When rhombohedral BiFeO3 [R3c] is calculated with r2SCAN+U, the average linear coefficient of thermal expansion (CTE) at 1000 K is 10.1 ppm/K and the average linear coefficient of thermal expansion (CTE) at 1300 K is 10.2 ppm/K. We ran r²SCAN on Ti$_7$VN$_8$ [Fm-3m] and found that its average linear coefficient of thermal expansion (CTE) at 100 K is 2.3 ppm/K, its average linear coefficient of thermal expansion (CTE) at 200 K is 5.3 ppm/K, its average linear coefficient of thermal expansion (CTE) at 300 K is 7.0 ppm/K, its average linear coefficient of thermal expansion (CTE) at 400 K is 7.9 ppm/K, its average linear coefficient of thermal expansion (CTE) at 500 K is 8.4 ppm/K and its average linear coefficient of thermal expansion (CTE) at 700 K is 8.8 ppm/K. We ran r²SCAN on spinel CuIr$_2$S$_4$ and found that its average linear coefficient of thermal expansion (CTE) at 100 K is 3.7 ppm/K, its average linear coefficient of thermal expansion (CTE) at 200 K is 6.7 ppm/K, its average linear coefficient of thermal expansion (CTE) at 300 K is 7.8 ppm/K, its average linear coefficient of thermal expansion (CTE) at 400 K is 8.3 ppm/K, its average linear coefficient of thermal expansion (CTE) at 500 K is 8.5 ppm/K and its average linear coefficient of thermal expansion (CTE) at 700 K is 8.8 ppm/K.